We ran r2SCAN on MnCuS4 [P21/c, monoclinic] and found that its E_hull is 59 meV atom⁻¹, its cohesive energy (E_coh) is 3.61 eV atom⁻¹, its density of states at the Fermi level is 0.29 per eV per atom, its band-structure Sommerfeld coefficient γ_band is 4.14 mJ/(mol K²) and its density is 3.98 g/cc.
We ran r2SCAN on ordered Sr0.5Ca0.5Sn [Pmc21, orthorhombic] and found that its E_hull is 31 meV atom⁻¹, its cohesive energy (E_coh) is 3.34 eV atom⁻¹, its density of states at the Fermi level is 0.38 per eV per atom, its band-structure Sommerfeld coefficient γ_band is 1.78 mJ/(mol K²), its density is 4.63 g/cc and its formation enthalpy with spin-orbit coupling is -0.743 eV atom⁻¹.
We ran r2SCAN on Ba12Pd6In [Im-3] and found that its E_hull is 31 meV atom⁻¹, its cohesive energy (E_coh) is 3.16 eV atom⁻¹, its density of states at the Fermi level is 0.66 per eV per atom, its band-structure Sommerfeld coefficient γ_band is 29.8 mJ/(mol K²) and its density is 5.27 g/cc.
We ran r2SCAN+rVV10 on PuMg2Cs3Br9 [P-3m1, trigonal] and found that its E_hull is 31 meV atom⁻¹, its cohesive energy (E_coh) is 3.42 eV atom⁻¹, its density of states at the Fermi level is 0.05 per eV per atom, its band-structure Sommerfeld coefficient γ_band is 1.8 mJ/(mol K²), its density is 4.66 g/cc and its formation enthalpy with spin-orbit coupling is -1.856 eV atom⁻¹.
When Pt2TiMgSr [I-4m2, tetragonal] is calculated with r2SCAN, the E_hull is 63 meV atom⁻¹, the cohesive energy (E_coh) is 4.73 eV atom⁻¹, the density of states at the Fermi level is 0.78 per eV per atom, the band-structure Sommerfeld coefficient γ_band is 9.20 mJ/(mol K²), the density is 8.64 g/cc and the formation enthalpy with spin-orbit coupling is -0.804 eV atom⁻¹.
When AuCu4Mn [F-43m, cubic] is calculated with r2SCAN, the E_hull is 58 meV atom⁻¹, the cohesive energy (E_coh) is 3.76 eV atom⁻¹, the density of states at the Fermi level is 0.39 per eV per atom, the band-structure Sommerfeld coefficient γ_band is 5.46 mJ/(mol K²), the density is 10.6 g/cc and the formation enthalpy with spin-orbit coupling is -0.063 eV atom⁻¹.
When V6WGe [Amm2] is calculated with r2SCAN, the E_hull is 50 meV atom⁻¹, the cohesive energy (E_coh) is 5.15 eV atom⁻¹, the density of states at the Fermi level is 0.97 per eV per atom, the band-structure Sommerfeld coefficient γ_band is 18.32 mJ/(mol K²), the density is 8.57 g/cc and the formation enthalpy with spin-orbit coupling is -0.167 eV atom⁻¹.
We ran r2SCAN on Zn4Y3Si2 [C2/m, monoclinic] and found that its E_hull is 12 meV atom⁻¹, its cohesive energy (E_coh) is 3.69 eV atom⁻¹, its density of states at the Fermi level is 0.40 per eV per atom, its band-structure Sommerfeld coefficient γ_band is 8.46 mJ/(mol K²) and its density is 5.51 g/cc.
When OsBr2Cl8 [C2/m, monoclinic] is calculated with r2SCAN+rVV10, the E_hull is 30 meV atom⁻¹, the cohesive energy (E_coh) is 2.41 eV atom⁻¹, the density of states at the Fermi level is 0.26 per eV per atom, the band-structure Sommerfeld coefficient γ_band is 6.7 mJ/(mol K²), the density is 3.46 g/cc and the formation enthalpy with spin-orbit coupling is -0.408 eV atom⁻¹.
We ran r2SCAN on La2FePdSi4 [Amm2] and found that its E_hull is 70 meV atom⁻¹, its cohesive energy (E_coh) is 5.15 eV atom⁻¹, its density of states at the Fermi level is 0.58 per eV per atom, its band-structure Sommerfeld coefficient γ_band is 11.04 mJ/(mol K²) and its density is 6.00 g/cc.
We ran r2SCAN+U on FeAg4F8 [C2/m, monoclinic] and found that its E_hull is 81 meV atom⁻¹, its density of states at the Fermi level is 0.20 per eV per atom, its band-structure Sommerfeld coefficient γ_band is 6.2 mJ/(mol K²) and its density is 4.95 g/cc.
When Pd7ZnBi2As2 [C2/m] is calculated with r2SCAN, the E_hull is 86 meV atom⁻¹, the cohesive energy (E_coh) is 3.67 eV atom⁻¹, the density of states at the Fermi level is 0.41 per eV per atom, the band-structure Sommerfeld coefficient γ_band is 11.6 mJ/(mol K²), the density is 10.17 g/cc and the formation enthalpy with spin-orbit coupling is -0.288 eV atom⁻¹.
When Ti2TlTe4 [C2/m, monoclinic] is calculated with r2SCAN+rVV10, the E_hull is 21 meV atom⁻¹, the cohesive energy (E_coh) is 3.89 eV atom⁻¹, the density of states at the Fermi level is 0.53 per eV per atom, the band-structure Sommerfeld coefficient γ_band is 8.82 mJ/(mol K²), the density is 6.17 g/cc and the formation enthalpy with spin-orbit coupling is -0.700 eV atom⁻¹.
We ran r2SCAN on Ga2Ti7 [P-3m1, trigonal] and found that its E_hull is 46 meV atom⁻¹, its cohesive energy (E_coh) is 4.54 eV atom⁻¹, its density of states at the Fermi level is 0.96 per eV per atom, its band-structure Sommerfeld coefficient γ_band is 20.25 mJ/(mol K²) and its density is 5.31 g/cc.
We ran r2SCAN on ordered Pt3In0.5Al0.5 [P4/mmm, tetragonal] and found that its E_hull is 9 meV atom⁻¹, its cohesive energy (E_coh) is 5.59 eV atom⁻¹, its density of states at the Fermi level is 0.76 per eV per atom, its band-structure Sommerfeld coefficient γ_band is 7.16 mJ/(mol K²), its density is 17.63 g/cc and its formation enthalpy with spin-orbit coupling is -0.550 eV atom⁻¹.
We ran r2SCAN on NiZr4Si4 [C2/m, monoclinic] and found that its E_hull is 7 meV atom⁻¹, its cohesive energy (E_coh) is 6.09 eV atom⁻¹, its density of states at the Fermi level is 0.56 per eV per atom, its band-structure Sommerfeld coefficient γ_band is 11.88 mJ/(mol K²) and its density is 5.92 g/cc.
When InRh4Zr3 [Pmma, orthorhombic] is calculated with r2SCAN, the E_hull is 56 meV atom⁻¹, the cohesive energy (E_coh) is 5.96 eV atom⁻¹, the density of states at the Fermi level is 0.67 per eV per atom, the band-structure Sommerfeld coefficient γ_band is 12.56 mJ/(mol K²) and the density is 9.56 g/cc.
We ran r2SCAN on ordered FeRh2In0.5Ga0.5 [P4/mmm, tetragonal] and found that its E_hull is 6 meV atom⁻¹, its cohesive energy (E_coh) is 5.00 eV atom⁻¹, its density of states at the Fermi level is 0.41 per eV per atom, its band-structure Sommerfeld coefficient γ_band is 3.92 mJ/(mol K²) and its density is 10.37 g/cc.
When Pt6Cu2In [P42/mnm] is calculated with r2SCAN, the E_hull is 37 meV atom⁻¹, the cohesive energy (E_coh) is 5.17 eV atom⁻¹, the density of states at the Fermi level is 0.50 per eV per atom, the band-structure Sommerfeld coefficient γ_band is 10.53 mJ/(mol K²), the density is 17.42 g/cc and the formation enthalpy with spin-orbit coupling is -0.227 eV atom⁻¹.
We ran r2SCAN on Al3Zn [R-3m, rhombohedral] and found that its E_hull is 19 meV atom⁻¹, its cohesive energy (E_coh) is 3.04 eV atom⁻¹, its density of states at the Fermi level is 0.34 per eV per atom, its band-structure Sommerfeld coefficient γ_band is 3.16 mJ/(mol K²) and its density is 3.89 g/cc.
When Ru2NbMg [Fm-3m, cubic] is calculated with r2SCAN, the E_hull is 9 meV atom⁻¹, the cohesive energy (E_coh) is 5.49 eV atom⁻¹, the density of states at the Fermi level is 0.68 per eV per atom, the band-structure Sommerfeld coefficient γ_band is 6.44 mJ/(mol K²) and the density is 8.78 g/cc.
When Y3SiTe2 [C2/c] is calculated with r2SCAN+rVV10, the E_hull is 20 meV atom⁻¹, the cohesive energy (E_coh) is 5.25 eV atom⁻¹, the density of states at the Fermi level is 0.31 per eV per atom, the band-structure Sommerfeld coefficient γ_band is 4.44 mJ/(mol K²), the density is 5.49 g/cc and the formation enthalpy with spin-orbit coupling is -1.435 eV atom⁻¹.
When Mn4Ge2CN [P-3m1, trigonal] is calculated with r2SCAN, the E_hull is 103 meV atom⁻¹, the cohesive energy (E_coh) is 4.32 eV atom⁻¹, the density of states at the Fermi level is 0.39 per eV per atom, the band-structure Sommerfeld coefficient γ_band is 7.28 mJ/(mol K²) and the density is 6.72 g/cc.
We ran r2SCAN on Ir2LaGe4 [Pnma, orthorhombic] and found that its E_hull is 41 meV atom⁻¹, its cohesive energy (E_coh) is 5.44 eV atom⁻¹, its density of states at the Fermi level is 0.27 per eV per atom, its band-structure Sommerfeld coefficient γ_band is 4.48 mJ/(mol K²), its density is 10.7 g/cc and its formation enthalpy with spin-orbit coupling is -0.615 eV atom⁻¹.
When Cu3GaTe4 [Pmn21] is calculated with r2SCAN+rVV10, the E_hull is 18 meV atom⁻¹, the cohesive energy (E_coh) is 3.36 eV atom⁻¹, the density of states at the Fermi level is 0.55 per eV per atom, the band-structure Sommerfeld coefficient γ_band is 10.32 mJ/(mol K²), the density is 6.25 g/cc and the formation enthalpy with spin-orbit coupling is -0.176 eV atom⁻¹.
We ran r2SCAN on Al5MnSc [P4/mmm, tetragonal] and found that its E_hull is 64 meV atom⁻¹, its cohesive energy (E_coh) is 3.93 eV atom⁻¹, its density of states at the Fermi level is 0.41 per eV per atom, its band-structure Sommerfeld coefficient γ_band is 6.72 mJ/(mol K²) and its density is 3.29 g/cc.
We ran r2SCAN on Cr5Ge3 [I4/mcm, tetragonal] and found that its E_hull is 0.0 meV atom⁻¹, its cohesive energy (E_coh) is 3.65 eV atom⁻¹, its density of states at the Fermi level is 0.62 per eV per atom, its band-structure Sommerfeld coefficient γ_band is 11.68 mJ/(mol K²) and its density is 6.74 g/cc.
When Y3Sb2Se [P-3m1, trigonal] is calculated with r2SCAN+rVV10, the E_hull is 10 meV atom⁻¹, the cohesive energy (E_coh) is 5.18 eV atom⁻¹, the density of states at the Fermi level is 0.28 per eV per atom, the band-structure Sommerfeld coefficient γ_band is 3.90 mJ/(mol K²), the density is 5.92 g/cc and the formation enthalpy with spin-orbit coupling is -1.625 eV atom⁻¹.
When Ag2Pd [C2/m, monoclinic] is calculated with r2SCAN, the E_hull is 7 meV atom⁻¹, the cohesive energy (E_coh) is 3.35 eV atom⁻¹, the density of states at the Fermi level is 0.29 per eV per atom, the band-structure Sommerfeld coefficient γ_band is 2.04 mJ/(mol K²) and the density is 10.89 g/cc.
When Co4La2Ge3P [P4mm, tetragonal] is calculated with r2SCAN, the E_hull is 8 meV atom⁻¹, the cohesive energy (E_coh) is 4.83 eV atom⁻¹, the density of states at the Fermi level is 0.59 per eV per atom, the band-structure Sommerfeld coefficient γ_band is 14.0 mJ/(mol K²) and the density is 7.54 g/cc.
We ran r2SCAN on CuZrSc2O [P4/mmm, tetragonal] and found that its E_hull is 135 meV atom⁻¹, its cohesive energy (E_coh) is 5.39 eV atom⁻¹, its density of states at the Fermi level is 0.46 per eV per atom, its band-structure Sommerfeld coefficient γ_band is 5.40 mJ/(mol K²) and its density is 5.31 g/cc.
We ran r2SCAN on Au8Sn3Bi3 [C2/m] and found that its E_hull is 54 meV atom⁻¹, its cohesive energy (E_coh) is 3.15 eV atom⁻¹, its density of states at the Fermi level is 0.39 per eV per atom, its band-structure Sommerfeld coefficient γ_band is 12.9 mJ/(mol K²), its density is 12.73 g/cc and its formation enthalpy with spin-orbit coupling is 0.010 eV atom⁻¹.